Calculated properties

Crystal; Symmetry; Case; Theory; Remark; Result
Ce1 P2 Pu1; R-3m, rhombohedral; -; r²SCAN; -; DOS(EF) (with SOC) 1.58 per eV per atom
Cs2SnCl4Br2; I4/mmm; (100) surface, 3.8 Å film; GGA-PBEsol; -; surface ionisation energy 6.7 eV
ZnTe(111)A deposited on Bi2Te2S(0001), coincidence cell 2; -; -; r²SCAN+rVV10; -; "ideal work of separation (W_sep) 0.351 J m⁻²; smallest cross-interface atomic separation 3.03 Å; interfacial dipole shift 0.364 eV"
F6 Sn1 Zn1; R-3, rhombohedral; 600 K; r²SCAN; -; "phonon thermal conductivity along the a axis 2.3 W m-1 K-1; κph ∥ b 2.3 W m-1 K-1; lattice thermal conductivity along the c axis 3.2 W m-1 K-1"
In1 N6 Sc2 Y3; P-3m1, trigonal; -; GGA-PBEsol; doubtful; static εr 63
Cd1 Cl3 F1 K1 Rb1; Imm2, orthorhombic; -; r²SCAN+D3(BJ); -; formation energy -2.2 eV/atom
Ba6 Br3 Cl1 Pt2; C2/m, monoclinic; -; r²SCAN+rVV10; -; "first-neighbor distance r(Ba–Pt) 2.98 Å; first-neighbor distance r(Ba–Cl) 3.26 Å; first-neighbor distance r(Ba–Br) 3.37 Å"
As2 B1 K3; C2/c, monoclinic; -; r²SCAN+SOC; -; "Seebeck coefficient along the maximum-conductivity direction at zero doping and T = 900 K -725 uV/K; zero-doping Seebeck coefficient at 900 K in the second most conductive principal direction -460 uV/K; S (undoped, third-best conducting axis, 900 K) 152 uV/K"
(10-12) Ga1 Ni3 Ta2 surface; P63/mmc, hexagonal; -; r²SCAN; -; γ_surf 2.6 J m⁻²
PrHg(100)/RbF(100) interface, coincidence cell 2; -; -; r²SCAN+rVV10 with HSE06 band edges; "this method failed a lab check: a barrier's change between two metals on one substrate; 4f levels left out"; "n-type barrier height 0.345 eV; p-type barrier height 7.40 eV"
Al1 In1 P1 Sb1; Pmm2, orthorhombic; under 1 GPa; GGA-PBEsol; -; mean atomic volume 27 A^3/atom
Ba1 N7 Si4 Y1; P63mc, hexagonal; -; r²SCAN; -; formation energy -1.5 eV/atom
PdRuMoO6; P-1; -; r²SCAN; -; formation energy -1.3 eV/atom
Zn4 Zr3; I4/mmm, tetragonal; -; r²SCAN; -; "Bader partial charge averaged over Zr sites 0.68 e; Bader partial charge averaged over Zn sites -0.51 e"
Fe3 Pt1 Ti4; P4/mmm, tetragonal; -; r²SCAN; -; "saturation magnetization 0.18 T; spin polarisation at the Fermi level 20 %"
Ba2 H10 Mg3; C2/m, monoclinic; 600 K; r²SCAN; -; "cubic anharmonic force as a percentage of the harmonic force at classical thermal displacements 29; Γ_4ph as a percentage of Γ_total for heat-carrying phonons 13; percentage of κ_lat carried by phonon coherences 30"